First-principles data

## barium tetrafluorostannate (BaSnF₄) (P4/mmm)
GGA-PBEsol results
frequency of the lowest Γ-point optical mode (negative values denote imaginary frequencies): -115.7 cm⁻¹
mean clamped-ion dielectric constant: 3.065
static refractive index n(0) averaged over directions: 1.751
refractive index difference n$_{e}$ − n$_{o}$: -0.037

## ordered Pb$_{2}$CdSe$_{2.5}$Te$_{0.5}$ (P-3m1, no. 164), -0.75% equibiaxial strain in (0001)
r²SCAN results
frequency of the lowest Γ-point optical mode (negative values denote imaginary frequencies): 27.23 cm⁻¹

## NiCu2Si (I4/mmm)
vdW-DF3-opt2 results
frequency of the lowest Γ-point optical mode (negative values denote imaginary frequencies): 137.8 cm⁻¹

## LiNbPtCd (F-43m, no. 216)
GGA-PBEsol results
frequency of the lowest Γ-point optical mode (negative values denote imaginary frequencies): 166.1 cm⁻¹
refractive index difference n$_{e}$ − n$_{o}$: 0.000

## Y$_{4}$Cu$_{4}$O$_{4}$SSe$_{3}$ (P4mm, no. 99)
r²SCAN results
frequency of the lowest Γ-point optical mode (negative values denote imaginary frequencies): 54.35 cm⁻¹

## LiI (P-3m1, no. 164), uniaxial strain ε = +1% along [1-100]
rVV10 results
frequency of the lowest Γ-point optical mode (negative values denote imaginary frequencies): 45.13 cm⁻¹

## CdGeAsSb (Cc, no. 9), with the lattice vectors of CdSnAsSb
r²SCAN results
frequency of the lowest Γ-point optical mode (negative values denote imaginary frequencies): 47.25 cm⁻¹

## GeSn$_{6}$C (P3m1, no. 156)
r²SCAN results
frequency of the lowest Γ-point optical mode (negative values denote imaginary frequencies): 30.10 cm⁻¹

## orthorhombic WSnO$_{4}$
GGA-PBEsol results
frequency of the lowest Γ-point optical mode (negative values denote imaginary frequencies): 27.19 cm⁻¹

## SrMg$_{2}$PAs (I4mm, no. 107)
GGA-PBEsol results
frequency of the lowest Γ-point optical mode (negative values denote imaginary frequencies): 56.03 cm⁻¹

## ordered GaAs$_{0.5}$Sb$_{0.5}$ (P3m1, no. 156)
MACE-MPA-0 (machine-learned potential) results
frequency of the lowest Γ-point optical mode (negative values denote imaginary frequencies): 38.34 cm⁻¹

## Ca$_{2}$AuAs (Fm-3m, no. 225)
PET-OMat-S (machine-learned potential) results
frequency of the lowest Γ-point optical mode (negative values denote imaginary frequencies): 66.12 cm⁻¹

## HfSnO$_{4}$ (Pmmm, no. 47)
r²SCAN results
frequency of the lowest Γ-point optical mode (negative values denote imaginary frequencies): 64.46 cm⁻¹
directionally averaged lattice thermal conductivity κ$_{L}$ at 300 K: 27.25 W/mK
isotopically pure lattice thermal conductivity κ$_{pure}$ at 300 K, averaged over x, y and z: 27.80 W/mK

## AuZn (P-6m2), on the lattice of AuAl
GGA-PBEsol results
frequency of the lowest Γ-point optical mode (negative values denote imaginary frequencies): 138.8 cm⁻¹

## Ga2Sb2S3Te3 (R-3m)
rVV10 results
frequency of the lowest Γ-point optical mode (negative values denote imaginary frequencies): -133.5 cm⁻¹

## SrNiO$_{3}$ (P6$_{3}$mc, no. 186)
GGA-PBEsol results
frequency of the lowest Γ-point optical mode (negative values denote imaginary frequencies): 87.12 cm⁻¹

## InAl$_{2}$BSb$_{4}$ (R3m, no. 160)
GGA-PBEsol results
frequency of the lowest Γ-point optical mode (negative values denote imaginary frequencies): 31.23 cm⁻¹

## LiSc$_{2}$NbO$_{6}$ (R3, no. 146), +4.5% equibiaxial strain in (0001), other strain components zero
r²SCAN results
frequency of the lowest Γ-point optical mode (negative values denote imaginary frequencies): 135.9 cm⁻¹

## RbBaCO$_{3}$F (P-6m2, no. 187)
r²SCAN+D3(BJ) results
frequency of the lowest Γ-point optical mode (negative values denote imaginary frequencies): 26.64 cm⁻¹
mean clamped-ion dielectric constant: 2.317
static refractive index n(0) averaged over directions: 1.522
refractive index difference n$_{e}$ − n$_{o}$: -0.104

## K2Te (Fm-3m), +3% uniaxial strain along [001]
GGA-PBEsol results
frequency of the lowest Γ-point optical mode (negative values denote imaginary frequencies): 101.0 cm⁻¹

## TaPt$_{3}$S$_{3}$Se$_{5}$ (P3m1, no. 156)
r²SCAN+D3(BJ) results
frequency of the lowest Γ-point optical mode (negative values denote imaginary frequencies): 17.85 cm⁻¹

## Y$_{3}$O$_{4}$Br (P4/mmm, no. 123)
GGA-PBEsol results
frequency of the lowest Γ-point optical mode (negative values denote imaginary frequencies): -40.57 cm⁻¹
mean clamped-ion dielectric constant: 4.425
static refractive index n(0) averaged over directions: 2.103
refractive index difference n$_{e}$ − n$_{o}$: -0.199

## Ag$_{2}$CdSiSe$_{4}$ (I-42m, no. 121), uniaxial strain ε = +1% along [001]
GGA-PBEsol results
frequency of the lowest Γ-point optical mode (negative values denote imaginary frequencies): 27.45 cm⁻¹

## VGeSb (I4mm, no. 107)
GGA-PBEsol results
frequency of the lowest Γ-point optical mode (negative values denote imaginary frequencies): 146.5 cm⁻¹

## NbCo$_{2}$Pt (Fm-3m, no. 225)
r²SCAN results
frequency of the lowest Γ-point optical mode (negative values denote imaginary frequencies): 151.8 cm⁻¹

## ZnBiBr (Cmcm, no. 63)
LDA results
frequency of the lowest Γ-point optical mode (negative values denote imaginary frequencies): 15.16 cm⁻¹

## InAl$_{3}$N$_{3}$Sb (P3m1, no. 156)
GGA-PBEsol results
frequency of the lowest Γ-point optical mode (negative values denote imaginary frequencies): 19.99 cm⁻¹

## Hf$_{2}$GaBi$_{3}$ (P-4m2, no. 115), at 3 GPa
r²SCAN results
frequency of the lowest Γ-point optical mode (negative values denote imaginary frequencies): 61.30 cm⁻¹

## Al$_{2}$NP (P3m1, no. 156), +0.5% equibiaxial strain in (0001)
r²SCAN results
frequency of the lowest Γ-point optical mode (negative values denote imaginary frequencies): 89.34 cm⁻¹

## MgSnO$_{3}$ (R-3c, no. 167)
r²SCAN results
frequency of the lowest Γ-point optical mode (negative values denote imaginary frequencies): -217.7 cm⁻¹
mean clamped-ion dielectric constant: 3.716
static refractive index n(0) averaged over directions: 1.928
refractive index difference n$_{e}$ − n$_{o}$: 0.035

## A15 Mo$_{3}$Sn
HSE results
frequency of the lowest Γ-point optical mode (negative values denote imaginary frequencies): 108.0 cm⁻¹

## CdI2-type NiO$_{2}$, +1.5% shear, axes [11-20] and [0001]
LDA+U results
remark: doubtful: it relaxed to a cell whose proportions differ from the given one's by over 8%
frequency of the lowest Γ-point optical mode (negative values denote imaginary frequencies): 552.4 cm⁻¹